Computed values

r²SCAN+rVV10 with HSE06 band edges gives interstitial H in HgBeTe2 in I-42d a transition level ε(+/-) measured from the VBM of 0.91 eV and a transition level ε(+/-) measured down from the CBM of 1.00 eV. DFT (r2SCAN) predicts that the (001) surface of Pt2AuZn6 in C2/m (15.7 Å film) has a theoretical energy gap of 0.0 eV. DFT (r2SCAN) predicts that orthorhombic ordered Ba0.5Sr0.5Y2CuO5 in #26 has a dNN(Cu–O) of 1.96 angstrom, a dNN(Y–O) of 2.28 angstrom, a dNN(Sr–O) of 2.51 angstrom and a dNN(Ba–O) of 2.55 angstrom. DFT (r2SCAN) gives trigonal CoSrO6Br in #149 ([0001] axis strained uniaxially by -0.5%) a minimum optical phonon frequency ω_min at the Γ point (imaginary modes negative) of 128.6 cm^-1, a one-third of the trace of the high-frequency dielectric tensor of 5.112 and an isotropically averaged refractive index n(λ → ∞) of 2.261. DFT (r2SCAN) gives cubic Cr5AlS8 in #216 an onset of opposite-spin states below the top of the valence band of 1.48 eV and an absolute difference between majority- and minority-spin CBM energies of 0.14 eV. RPA@r²SCAN predicts that cubic Na4HF3 in #221 has a formation enthalpy of -2.3 eV atom⁻¹. DFT (r2SCAN) gives TiPd2Au2 in C2/m a L* (CIELAB colour) of 80, a CIELAB a* (+ red, − green) of 1, a yellowness (b*) of -5 and a metric chroma C*ab of 5. DFT (r2SCAN) gives WCu5 in P-62m an intrinsic resistivity at 300 K of 26 micro-ohm cm. optB86b-vdW gives Ba4PBiO in I4mm a theoretical energy gap of 0.6 eV. DFT (r2SCAN) predicts that rhombohedral Mo2C in #166 has a Tc using a Morel–Anderson pseudopotential μ* of 0.10 of 3.4 K and a Tc using a Morel–Anderson pseudopotential μ* of 0.16 of 1.1 K. DFT (r2SCAN) gives orthorhombic Li2GeSe3 in #36 a bulk modulus B of 28 GPa. DFT (r2SCAN) gives tetragonal InPt9V2 in #123 (remark: metallic, and in good metals electrons carry most of the heat) a ratio of bulk to shear moduli (K/G) of 2.57, a longitudinal wave velocity of 4.52 km s⁻¹, a transverse sound velocity of 2.29 km s⁻¹, a mean acoustic wave velocity of 2.56 km s⁻¹, a Debye temperature TD of 308 K and a κph,min of 0.82 W/m-K.